First-principles data

crystal; symmetry; theory; vibrational entropy S_vib at T = 50 K [J/(mol K)]; vibrational entropy S_vib at T = 100 K [J/(mol K)]; vibrational entropy S_vib at T = 200 K [J/(mol K)]; vibrational entropy S_vib at T = 298 K [J/(mol K)]; vibrational entropy S_vib at T = 600 K [J/(mol K)]; vibrational entropy S_vib at T = 1000 K [J/(mol K)]; measured
GeSe; R-3m; r²SCAN+rVV10; 10.2; 29.0; 57.8; 76.4; 110.4; 135.8; GeSe (Pnma): standard entropy = 78.2 J/(mol K) (298 K)
Ge2Se3S; Cm; r²SCAN+rVV10; 42.0; 92.4; 169.2; 222.0; 322.2; 397.8; -
S4V3; C2/m; r2SCAN; 6.3; 35.0; 106.4; 163.1; 276.5; 364.0; -
Ga2SSe; P-3m1; r²SCAN+rVV10; 16.0; 44.4; 93.6; 128.8; 195.2; 245.6; -
IOTm; P4/nmm; r²SCAN+rVV10; 15.6; 39.6; 74.7; 99.3; 147.6; 185.1; -
FePtSb2Ti2; I-42d; r2SCAN; 13.8; 52.8; 127.2; 180.0; 280.2; 355.8; -
CuAuF5; C2/c; r²SCAN+rVV10; 25.2; 63.7; 132.3; 185.5; 295.4; 382.2; -
Nd2SnS5; Pbam; r2SCAN; 24.8; 80.8; 180.8; 251.2; 384.8; 485.6; -
CaCu2O3; Pmmn; r2SCAN; 9.0; 33.6; 87.6; 132.0; 225.6; 299.4; -
Ni9O10; P-1; r²SCAN+U; 10; 59; 203; 338; 627; 861; -
Sr2ZnBiP; P21/m; r²SCAN+rVV10; 36.0; 88.5; 161.0; 207.5; 292.5; 355.5; -
Fe2NZr4; Fd-3m; r2SCAN; 16.1; 61.6; 144.9; 205.1; 320.6; 408.1; -
KGd2CuSe4; Cmcm; r²SCAN+rVV10; 44.0; 126.4; 244.8; 320.0; 457.6; 558.4; -
C3CoN3Sr3; P63/m; r2SCAN; 26; 79; 169; 237; 379; 495; -
La6O8Se; R-3; r2SCAN; 44; 132; 297; 420; 664; 850; -
Ba2FeO6Ta; Fm-3m; r²SCAN+U; 15; 61; 154; 230; 386; 509; -
MgN2Ta; I41/amd; r2SCAN; 4.0; 16.0; 43.2; 68.8; 127.2; 175.6; -
Ca3CuO6Rh; C2/c; r2SCAN; 10; 50; 145; 227; 396; 531; -
Gd6O12W; R-3; r2SCAN; 36; 122; 291; 431; 726; 958; Gd6O12W (phase not stated): standard entropy = 569 J/(mol K) (298 K)
SrRhGe3; I4mm; r2SCAN; 20.0; 66.0; 137.5; 184.0; 269.0; 332.5; -
BaZrTeO6; P-31c; r2SCAN; 21.6; 60.3; 132.3; 193.5; 327.6; 436.5; -
Ba3CaRhO6; R-3c; r2SCAN; 23; 80; 190; 277; 453; 590; -
KF; Fm-3m; r2SCAN; 5.4; 20.8; 47.6; 65.8; 99.6; 124.8; standard entropy = 67 J/(mol K) (298 K)
B2BaF8; C2/m; r2SCAN; 34; 94; 186; 255; 408; 537; -